{"formula": "BaAl4S7", "sg": "Pmn21", "case": "Al on S's site, site 4b at 0.25 0.17 0.03", "xc": "r2SCAN with HSE06 band edges", "remark": "further charges may be stable", "transition level above valence band (+3/+1) [eV]": 1.53, "transition level below conduction band (+3/+1) [eV]": 2.62, "transition level above valence band (+1/0) [eV]": 2.44, "transition level below conduction band (+1/0) [eV]": 1.71, "transition level above valence band (0/-1) [eV]": 2.50, "transition level below conduction band (0/-1) [eV]": 1.65}
{"formula": "magnesium molybdenum nitride Mg3MoN4", "sg": "Pmn2_1, No. 31", "xc": "r²SCAN", "rms displacement along one axis at 298 K (Mg) [Å]": 0.078, "rms displacement along one axis at 298 K (Mo) [Å]": 0.058, "rms displacement along one axis at 298 K (N) [Å]": 0.075}